Calculated properties

Task: estimate the DFT-r2SCAN result for NbMo$_2$B$_4$ in Immm (remark: metallic, and in good metals electrons carry most of the heat).
Answer: bulk over shear modulus 1.46, longitudinal sound speed 8.72 km/s, transverse sound speed 5.22 km/s, mean sound speed 5.77 km/s, Debye temperature 802 K and minimum lattice thermal conductivity 2.3 W/(m K)

Q: What does DFT-r2SCAN give for Sr$_2$ZrIr$_4$Ge$_3$ in P$\bar{4}$m2?
A: The elastic constant (C11) is 193 GPa, the elastic constant (C12) is 106 GPa, the elastic constant (C13) is 92.8 GPa, the elastic constant (C33) is 194 GPa, the elastic constant (C44) is 56.4 GPa and the elastic constant (C66) is 77.1 GPa.

Q: What does r2SCAN+U give for TiV2O4 in Fd-3m (remark: without scattering by spins)?
A: The lattice thermal conductivity along a at 300 K by the Boltzmann equation in r2SCAN+U is 29.79 W/(m K), the lattice thermal conductivity along b at 300 K by the Boltzmann equation in r2SCAN+U is 29.79 W/(m K), the lattice thermal conductivity along c at 300 K by the Boltzmann equation in r2SCAN+U is 29.79 W/(m K), the lattice thermal conductivity in its best direction at 300 K by the Boltzmann equation in r2SCAN+U is 29.79 W/(m K) and the mean lattice thermal conductivity with one isotope of each element at 300 K by the Boltzmann equation in r2SCAN+U is 29.94 W/(m K).

Q: What does r2SCAN+rVV10 with HSE06 band edges give for P-3m1 Ta2C(01-11) on C2/m Y2Si2O7(110) (remark: this method failed a lab check: a barrier's change between two metals on one substrate)?
A: The electron barrier is 1.84 eV and the hole barrier is 4.78 eV.

Q: What does r2SCAN+rVV10 give for the Th3P4-type La$_3$Te$_4$(110) surface (half a layer of Te termination above La)?
A: The surface energy is 0.79 J/m2.

Q: What does r2SCAN+U give for Tl$_2$NiSnO$_6$ in C2?
A: The magnetic moment is 0.00 μB/atom.

Q: What does DFT-PBEsol give for BaLaFeRuO$_6$ in I$\bar{4}$ (remark: doubtful: a missing or small moment may come from starting with too little spin, or none)?
A: The density of states within about 0.2 eV of the Fermi level is 0.797 states/eV per atom, the spin polarisation near the Fermi level is 23.20 % and the largest spin moment on one atom is 3.471 μB.

Task: estimate the HISS result for MgLuCu$_2$ in Fm$\bar{3}$m (remark: without LO-TO splitting).
Answer: highest zone-center phonon 232 cm-1